Calculations on glassy lanthanum aluminum strontium oxynitride (Al/(La+Al+Sr) = 0.29, Sr/(La+Al+Sr) = 0.18, N/(N+O) = 0.16) with r2SCAN+rVV10 (remark: a learned potential made the glass) yield an average Al Born effective charge Z* of 2.47 e, an average La Born effective charge Z* of 3.90 e, an average N Born effective charge Z* of -2.77 e, an average O Born effective charge Z* of -2.43 e and an average Sr Born effective charge Z* of 2.50 e.